Simulation summary

## monoclinic BiMnIn2Se6 in C2/c, no. 15
r2SCAN+rVV10 results
C44: 22.6 GPa
C55: 18.6 GPa
C66: 4.5 GPa
C15: -2.4 GPa
C25: 0.8 GPa
C35: -7.9 GPa

## orthorhombic ScMg2Al in Pmmm, no. 47
r²SCAN results
C11: 67.1 GPa
C12: 64.3 GPa
C13: 44.7 GPa
C22: 109 GPa
C23: 12.0 GPa
C33: 114 GPa

## Ba2Ag4Ga3Ge in P-4m2
r²SCAN results
C11: 90.9 GPa
C13: 50.8 GPa
C33: 64.3 GPa
C66: 9.1 GPa

## Ge2ON2 in Cc
r²SCAN results
C11: 175 GPa
C12: 61.6 GPa
C13: 58.6 GPa
C22: 171 GPa
C23: 71.0 GPa
C33: 288 GPa

## orthorhombic Ag5Au6Ge in Immm, no. 71
r²SCAN results
C11: 138 GPa
C12: 119 GPa
C13: 111 GPa
C22: 134 GPa
C23: 117 GPa
C33: 136 GPa

## ZrNiH in Cmcm
r²SCAN results
C11: 226 GPa
C12: 84.4 GPa
C13: 154 GPa
C22: 188 GPa
C23: 145 GPa
C33: 218 GPa

## orthorhombic ZrTaNb2Co2 in Fmm2, no. 42
r²SCAN results
C11: 287 GPa
C12: 134 GPa
C13: 127 GPa
C22: 246 GPa
C23: 202 GPa
C33: 255 GPa

## Ba2CuO2F in R-3m
r²SCAN results
C11: 83.9 GPa
C12: 53.0 GPa
C13: 39.8 GPa
C33: 47.0 GPa
C44: 14.3 GPa
C14: 0.2 GPa

## CuZnP2O7 in P-1
r²SCAN results
C11: 182 GPa
C12: 120 GPa
C13: 103 GPa
C22: 282 GPa
C23: 83.9 GPa
C33: 159 GPa

## triclinic C10H16N2S4 in P-1, no. 2
r2SCAN+rVV10 results
C24: 1.3 GPa
C25: 1.1 GPa
C26: -3.1 GPa
C34: -1.2 GPa
C35: 0.1 GPa
C36: 1.1 GPa

## Ti6PdAl in C2/m
r²SCAN results
C46: -11.9 GPa

## orthorhombic CaLaPdCu in Amm2, no. 38
r²SCAN results
C11: 83.2 GPa
C12: 48.8 GPa
C13: 44.1 GPa
C22: 75.0 GPa
C23: 35.4 GPa
C33: 68.6 GPa

## Ca2AgIn in Pmma
r²SCAN results
C44: 28.9 GPa
C55: 0.8 GPa
C66: 33.2 GPa

## Na4Sn3S8 in C2/c
r²SCAN results
C44: 12.4 GPa
C55: 16.9 GPa
C66: 20.6 GPa
C15: 4.7 GPa
C25: 0.6 GPa
C35: 14.4 GPa

## monoclinic CrMo2S4 in C2/c, no. 15
r²SCAN results
C11: 201 GPa
C12: 53.3 GPa
C13: 61.2 GPa
C22: 214 GPa
C23: 43.7 GPa
C33: 137 GPa

## tetragonal Mg3PdAu12 in P4/mmm, no. 123
r²SCAN results
C11: 157 GPa
C12: 120 GPa
C13: 123 GPa
C33: 159 GPa
C44: 34.7 GPa
C66: 33.9 GPa

## YNi4Zn in F-43m
r²SCAN results
C11: 217 GPa
C12: 118 GPa
C44: 62.7 GPa

## monoclinic La2CuP2O in C2/m, no. 12
r²SCAN results
C11: 183 GPa
C12: 64.0 GPa
C13: 43.5 GPa
C22: 187 GPa
C23: 56.8 GPa
C33: 140 GPa

## monoclinic CsVO2(SeO3) in P21, no. 4
r²SCAN results
C11: 34.0 GPa
C12: 17.8 GPa
C13: 18.5 GPa
C22: 49.9 GPa
C23: 29.1 GPa
C33: 47.0 GPa

## orthorhombic LaYGa in Pnma, no. 62
r²SCAN results
C44: 26.7 GPa
C55: 19.7 GPa
C66: 32.9 GPa

## orthorhombic MgThN2 in Pnma, no. 62
r²SCAN results
C44: 58.6 GPa
C55: 63.4 GPa
C66: 72.8 GPa

## Y3TaO7 in P-1
r²SCAN results
C11: 300 GPa
C12: 113 GPa
C13: 120 GPa
C22: 256 GPa
C23: 96.8 GPa
C33: 306 GPa

## cubic Ba3SrS in Pm-3m, no. 221
r2SCAN+rVV10 results
C11: 31.4 GPa
C12: 11.6 GPa
C44: 10.7 GPa

## monoclinic BaSrMgSi2O7 in P21, no. 4
r²SCAN results
C11: 139 GPa
C12: 59.1 GPa
C13: 62.0 GPa
C22: 152 GPa
C23: 69.7 GPa
C33: 158 GPa